Calculated properties

compound  symmetry  system  functional  remark  result
Na2MnSe3  C2/m  -  r2SCAN  -  Néel temperature 65 K; TMF 106 K; Curie–Weiss temperature 57 K; energy width of the spin-wave spectrum 25 meV; maximum magnon propagation speed 6.3 km/s
tetragonal vanadium trifluoride oxide (VOF3)  No. 113  -  BSE on r²SCAN  -  linear dichroism at the O 1s absorption edge 6.84 Mb; Bethe-Salpeter exciton binding energy Eb of the first O 1s absorption peak 4.5 eV
monoclinic EuGdAuTe3  No. 11  -  r²SCAN+rVV10  -  net magnetization 0.90 T; P(EF) 91 %
Ga2O3  Pbcn  C on O's site, site 8d at 0.15 0.39 0.4, in the growth that favours it most  r²SCAN with HSE06 band edges  further charges may be stable  formation energy at the VBM for charge state +4 -6.31 eV; formation energy at the VBM for charge state +3 -3.17 eV; formation energy at the VBM for charge state +1 2.30 eV; formation energy at the VBM for charge state 0 4.99 eV; formation energy at the VBM for charge state -1 7.88 eV